Computed values

| formula | symmetry | theory | result |
|---|---|---|---|
| rocksalt EuSe | No. 225 | revPBE+D3 | unit cell volume 215.4 Å³; number of atoms in the cell 8 |
| monoclinic MoSrBa2O6 | No. 14 | r2SCAN meta-GGA | cell volume V 315.8 Å³; number of atoms in the cell 20; volume per atom 15.79 Å³ |
| hexagonal Sn6Mn6Zr | No. 191 | r2SCAN meta-GGA | conventional cell volume (13 atoms) 244.8 Å³ |
| chalcopyrite AlAgS2 | No. 122 | r2SCAN meta-GGA | unit cell volume (16 atoms) 339.0 Å³ |
| tetragonal Al4NiCoRu2 | No. 99 | DFT (PBEsol) | conventional cell volume (8 atoms) 99.24 Å³; volume per atom 12.40 Å³ |
| rhombohedral PbSb2S4 | No. 166 | DFT-LDA | unit cell volume (hexagonal axes, Z = 3) 492.6 Å³ |
| In3GaSb4 | I-42m | r2SCAN+rVV10 | volume of the conventional unit cell 528.0 Å³; number of formula units Z 2 |
| tetragonal Pb3ZnPd4Sr2 | No. 115 | HSE06 hybrid DFT | volume of the unit cell (Z = 1) 240.3 Å³ |
| trigonal Al2GaPAs2 | No. 156 | DFT (PBEsol) | volume of the conventional unit cell (Z = 1) 132.0 Å³ |
| tetragonal Pt4Ni4W | No. 139 | r2SCAN meta-GGA | cell volume (18 atoms) 241.0 Å³ |
| trigonal Rb3Sb2Br9 | No. 164 | DFT (PBE) | conventional cell volume 548.2 Å³; number of atoms in the cell 14 |
| hexagonal CdNaP | No. 187 | PET-OMat-S (machine-learned potential) | unit-cell volume (Z = 1) 75.92 Å³ |
| cubic CdPt2Sb | No. 225 | r2SCAN+rVV10 | cell volume 287.7 Å³; number of atoms in the cell 16 |
| trigonal NbZnF6 | No. 149 | SevenNet-0 (machine-learned potential) | unit cell volume (8 atoms) 110.3 Å³; volume per atom 13.79 Å³ |
| tetragonal Al2Rh4NiMg | No. 123 | r2SCAN meta-GGA | unit-cell volume (Z = 1) 106.6 Å³ |
| hexagonal Hg2Yb | No. 191 | DFT (PBEsol) | cell volume 70.23 Å³; number of formula units Z 1; volume per atom 23.41 Å³ |
| orthorhombic Ag2In2Au | No. 42 | DFT (PBEsol) | unit-cell volume 387.5 Å³; number of atoms in the cell 20 |
| tetragonal Ca2K2SbAs | No. 99 | r2SCAN meta-GGA | unit-cell volume 217.8 Å³; number of formula units Z 1 |
| monoclinic Sr2CN2BrI | No. 8 | LAK | cell volume V (14 atoms) 367.4 Å³ |
| tetragonal TiCs2ClBr5 | No. 107 | HSE06 hybrid DFT | unit cell volume 651.0 Å³; number of formula units Z 2 |
| monoclinic Zn7Ir22Nb7 | No. 12 | r2SCAN meta-GGA | cell volume V (Z = 4) 2110 Å³ |
| hexagonal PdBaAs | No. 187 | HSE06 hybrid DFT | conventional cell volume 78.55 Å³; number of formula units Z 1; volume per atom 26.18 Å³ |
| bct Sn | No. 139 | r2SCAN+rVV10 | volume of the unit cell 53.80 Å³; number of atoms in the cell 2 |
| ScRuAs | Ima2 | r2SCAN meta-GGA | cell volume V (Z = 12) 580.0 Å³; volume per atom 16.11 Å³ |